formula  symmetry  method  total spin moment [μB/formula unit]
Sr2MnSbO6  C2/m, No. 12  r2SCAN meta-GGA  4.0